First-principles data

| Formula | Method | Remark | p-type Schottky barrier height [eV] |
|---|---|---|---|
| a-ZrO2 covered by largely disordered Lu3Pt, with 4.5 interfacial O atoms per nm² | r²SCAN with HSE06 band edges | a learned potential made the glass; doubtful | 4.386 |